DD-RSH-CAM predicts that S (space group P4/n) has a theoretical smallest vertical gap relative to the band gap E_g, both from DD-RSH-CAM of 0.03 eV. DD-RSH-CAM with spin-orbit coupling gives AlRhO₃ (space group C2/m) a theoretical smallest vertical gap relative to the band gap E_g, both from DD-RSH-CAM of 0.03 eV. DD-RSH-CAM with spin-orbit coupling predicts that BaSc₂F₈ (space group C2/m) has a theoretical smallest vertical gap relative to the band gap E_g, both from DD-RSH-CAM of 0.05 eV. DD-RSH-CAM with spin-orbit coupling predicts that β-Ga₂O₃ has a theoretical smallest vertical gap relative to the band gap E_g, both from DD-RSH-CAM of 0.00 eV.